Computed values

DFT-r2SCAN predicts that Ni3PdSn4 [No. 11] has a magnetic moment of 0.00 μB/atom.
DFT-r2SCAN gives KLuSe2 [No. 164] (remark: without LO-TO splitting) a highest zone-center phonon of 184 cm-1.
DFT-HSE06 gives GaAl3P2Sb2 [Amm2] (-3% uniaxial strain along [001]) a longest distance from P to its first shell of neighbours of 2.432 Å and a mean transverse strain of 0.985 %.
DFT-r2SCAN predicts that ErAuAl [No. 62] has an absorption of a small sphere in water (400 to 700 nm) of 21 μm²/μm³ and an absorption of a small sphere in water (700 to 1350 nm) of 5.7 μm²/μm³.
DFT-r2SCAN predicts that MgFe4Rh5 [P4/mmm] has a nearest neighbours (Fe–Rh) of 2.54 Å and a nearest neighbours (Mg–Rh) of 2.71 Å.
r2SCAN+rVV10 with HSE06 band edges gives the Rb2S(110) (Fm-3m)/CoAl2O4(110) (Fd-3m) interface, fit 2 a valence offset (film less substrate) of 0.668 eV and a conduction offset (film less substrate) of -1.46 eV.
SG4 gives AlB4NSb4 [No. 160] (at a pressure of 5 GPa) (remark: doubtful: it relaxed to a cell whose proportions differ from the given one's by over 8%) a calculated band gap of 0.00 eV.
r2SCAN+rVV10 predicts that Zr3Zn [No. 221] has a magnetic moment of 0.00 μB/atom.
DFT-r2SCAN gives Rb [Fddd] a resistivity times mean free path along worst axis of 28.0 ×10⁻¹⁶ Ω m².
DFT-r2SCAN predicts that TiCr2Ir3 [No. 141] has a volume of 14.1 Å³/atom.
r2SCAN+rVV10 gives C10H10ClNO [P21] a nearest neighbours (H–O) of 1.01 Å, a nearest neighbours (C–H) of 1.08 Å, a nearest neighbours (C–N) of 1.33 Å, a nearest neighbours (C–O) of 1.34 Å, a nearest neighbours (C–C) of 1.37 Å and a nearest neighbours (H–Cl) of 1.93 Å.
DFT-r2SCAN predicts that Mg3Hf2NbN6 [No. 12] has a shear modulus of 150 GPa, a Young's modulus of 362 GPa, a Poisson ratio of 0.21, a density of 7.68 g/cm³, a hydrostatic bulk modulus of 204 GPa and a universal anisotropy index of 0.38.